{"formula": "LiSr2InGe2", "sg": "Pnma, #62", "xc": "r²SCAN", "elastic tensor component C44 [GPa]": 41.0, "elastic tensor component C55 [GPa]": 32.9, "elastic tensor component C66 [GPa]": 40.4}
{"formula": "Sc3RhGaAl2Si2", "sg": "Amm2, #38", "xc": "r²SCAN", "elastic tensor component C44 [GPa]": 74.9, "elastic tensor component C55 [GPa]": 105, "elastic tensor component C66 [GPa]": 104}
{"formula": "PdAgZnIn", "sg": "F-43m", "xc": "r²SCAN", "elastic tensor component C11 [GPa]": 127, "elastic tensor component C12 [GPa]": 116, "elastic tensor component C44 [GPa]": 47.0}
{"formula": "C10H16Cl4N6Pd", "sg": "P-1", "xc": "r²SCAN+rVV10", "elastic tensor component C11 [GPa]": 24.5, "elastic tensor component C12 [GPa]": 12.3, "elastic tensor component C13 [GPa]": 16.5, "elastic tensor component C22 [GPa]": 33.3, "elastic tensor component C23 [GPa]": 13.7, "elastic tensor component C33 [GPa]": 23.1}
{"formula": "AgPSe4", "sg": "P-1, #2", "xc": "r²SCAN+rVV10", "elastic tensor component C44 [GPa]": 13.3, "elastic tensor component C55 [GPa]": 12.0, "elastic tensor component C66 [GPa]": 11.5, "elastic tensor component C14 [GPa]": 8.8, "elastic tensor component C15 [GPa]": -7.1, "elastic tensor component C16 [GPa]": -7.2}
{"formula": "Sr7Ni", "sg": "C2/c, #15", "xc": "r²SCAN", "elastic tensor component C46 [GPa]": 0.7}
{"formula": "V3S5", "sg": "P1, #1", "xc": "r²SCAN", "elastic tensor component C11 [GPa]": 176, "elastic tensor component C12 [GPa]": 24.2, "elastic tensor component C13 [GPa]": 30.1, "elastic tensor component C22 [GPa]": 92.3, "elastic tensor component C23 [GPa]": 29.1, "elastic tensor component C33 [GPa]": 138}
{"formula": "Mg2PdAu", "sg": "P4/mmm, #123", "xc": "r²SCAN", "elastic tensor component C11 [GPa]": 160, "elastic tensor component C12 [GPa]": 43.4, "elastic tensor component C13 [GPa]": 91.3, "elastic tensor component C33 [GPa]": 114, "elastic tensor component C44 [GPa]": 61.6, "elastic tensor component C66 [GPa]": 15.5}
{"formula": "Ba2YHfO6", "sg": "Fm-3m, #225", "xc": "r²SCAN", "elastic tensor component C11 [GPa]": 262, "elastic tensor component C12 [GPa]": 60.9, "elastic tensor component C44 [GPa]": 52.9}
{"formula": "HfPd6Pt", "sg": "P4/mmm, #123", "xc": "r²SCAN", "elastic tensor component C11 [GPa]": 316, "elastic tensor component C12 [GPa]": 102, "elastic tensor component C13 [GPa]": 173, "elastic tensor component C33 [GPa]": 251, "elastic tensor component C44 [GPa]": 91.7, "elastic tensor component C66 [GPa]": 35.6}
{"formula": "AsPO5", "sg": "C2/c, #15", "xc": "r²SCAN", "elastic tensor component C44 [GPa]": 56.7, "elastic tensor component C55 [GPa]": 142, "elastic tensor component C66 [GPa]": 77.4, "elastic tensor component C15 [GPa]": 25.8, "elastic tensor component C25 [GPa]": 35.5, "elastic tensor component C35 [GPa]": -21.8}
{"formula": "Ca3Sc2TaN6", "sg": "C2/m", "xc": "r²SCAN", "elastic tensor component C44 [GPa]": 104, "elastic tensor component C55 [GPa]": 105, "elastic tensor component C66 [GPa]": 115, "elastic tensor component C15 [GPa]": -7.3, "elastic tensor component C25 [GPa]": 9.0, "elastic tensor component C35 [GPa]": 0.7}
{"formula": "BaHoFe2O5", "sg": "Pmma, #51", "xc": "r²SCAN+U", "elastic tensor component C44 [GPa]": 46.0, "elastic tensor component C55 [GPa]": 43.4, "elastic tensor component C66 [GPa]": 119}
{"formula": "Cr2TiO5", "sg": "C2/c, #15", "xc": "r²SCAN+U", "elastic tensor component C11 [GPa]": 294, "elastic tensor component C12 [GPa]": 128, "elastic tensor component C13 [GPa]": 136, "elastic tensor component C22 [GPa]": 392, "elastic tensor component C23 [GPa]": 138, "elastic tensor component C33 [GPa]": 369}
{"formula": "La2Si3", "sg": "Cmcm, #63", "xc": "r²SCAN", "elastic tensor component C11 [GPa]": 114, "elastic tensor component C12 [GPa]": 43.2, "elastic tensor component C13 [GPa]": 63.1, "elastic tensor component C22 [GPa]": 164, "elastic tensor component C23 [GPa]": 46.9, "elastic tensor component C33 [GPa]": 133}
{"formula": "La4Ir3", "sg": "C2/m", "xc": "r²SCAN", "elastic tensor component C11 [GPa]": 78.3, "elastic tensor component C12 [GPa]": 53.4, "elastic tensor component C13 [GPa]": 44.1, "elastic tensor component C22 [GPa]": 106, "elastic tensor component C23 [GPa]": 52.3, "elastic tensor component C33 [GPa]": 98.4}
{"formula": "Sr2Pt2Zn", "sg": "Immm", "xc": "r²SCAN", "elastic tensor component C44 [GPa]": 25.0, "elastic tensor component C55 [GPa]": 25.8, "elastic tensor component C66 [GPa]": 41.7}
{"formula": "Ag2MgGaSe4", "sg": "I-4, #82", "xc": "r²SCAN+rVV10", "elastic tensor component C11 [GPa]": 65.8, "elastic tensor component C12 [GPa]": 56.2, "elastic tensor component C13 [GPa]": 51.8, "elastic tensor component C33 [GPa]": 58.5, "elastic tensor component C44 [GPa]": 12.8, "elastic tensor component C66 [GPa]": 19.3}
{"formula": "Zr2IrAu", "sg": "Amm2, #38", "xc": "r²SCAN", "elastic tensor component C11 [GPa]": 259, "elastic tensor component C12 [GPa]": 172, "elastic tensor component C13 [GPa]": 136, "elastic tensor component C22 [GPa]": 179, "elastic tensor component C23 [GPa]": 108, "elastic tensor component C33 [GPa]": 278}
{"formula": "WNi2Rh6", "sg": "C2/m", "xc": "r²SCAN", "elastic tensor component C46 [GPa]": 2.3}
{"formula": "Fe3Ni3Pt2", "sg": "Pmmm, #47", "xc": "r²SCAN", "elastic tensor component C11 [GPa]": 286, "elastic tensor component C12 [GPa]": 170, "elastic tensor component C13 [GPa]": 169, "elastic tensor component C22 [GPa]": 318, "elastic tensor component C23 [GPa]": 160, "elastic tensor component C33 [GPa]": 277}
{"formula": "La2Cu2Sn", "sg": "Cmmm, #65", "xc": "r²SCAN", "elastic tensor component C44 [GPa]": 28.1, "elastic tensor component C55 [GPa]": 16.6, "elastic tensor component C66 [GPa]": 33.7}
{"formula": "Dy2B4C", "sg": "Immm", "xc": "r²SCAN", "elastic tensor component C11 [GPa]": 357, "elastic tensor component C12 [GPa]": 35.1, "elastic tensor component C13 [GPa]": 104, "elastic tensor component C22 [GPa]": 458, "elastic tensor component C23 [GPa]": 57.8, "elastic tensor component C33 [GPa]": 318}
{"formula": "Sc2Pt2Ga3Sn", "sg": "Cm, #8", "xc": "r²SCAN", "elastic tensor component C11 [GPa]": 227, "elastic tensor component C12 [GPa]": 75.1, "elastic tensor component C13 [GPa]": 81.4, "elastic tensor component C22 [GPa]": 212, "elastic tensor component C23 [GPa]": 119, "elastic tensor component C33 [GPa]": 154}